First-principles data

Sc5ZrIn2 [Pbam]
functional: r²SCAN
energy span of the magnon dispersion: 699 meV

Ni(NH3)2Cl2 [C2/m, monoclinic]
functional: r2SCAN+U+rVV10
energy span of the magnon dispersion: 17 meV

KCu6Cl12 [R-3, rhombohedral]
functional: r²SCAN
energy span of the magnon dispersion: 94 meV